DFT (PBEsol) predicts that ZrSiC2 [P3m1] has a unit cell volume (4 atoms) of 52.55 Å³ and a volume per atom of 13.14 Å³.